{"formula": "monoclinic Sr3Zn2P4", "sg": "C2/m", "xc": "LAK", "volume of the conventional unit cell [Å³]": 423.5, "number of atoms in the cell": 18, "volume per atom [Å³]": 23.53}
{"formula": "monoclinic Y3Ag4Al2", "sg": "C2/m", "xc": "PET-OMat-S (machine-learned potential)", "volume of the conventional unit cell [Å³]": 395.4, "number of atoms in the cell": 18, "volume per atom [Å³]": 21.97}